Simulation summary

crystal, symmetry, method, band gap by QSGW with the vertex [eV], least direct gap by QSGW with the vertex [eV]
Mg1 O5 Pb2, "Cmcm, #63", QSGW with the vertex, 2.45, 2.81